First-principles data

Task: estimate the DFT (PBE) result for Co₂KS₂ (space group I4/mmm, No. 139).
Answer: unit cell volume 178.0 Å³ and number of formula units Z 2

Q: What does DFT-LDA give for SnPdAuIn (space group F-43m, No. 216)?
A: The unit cell volume is 303.4 Å³ and the number of formula units Z is 4.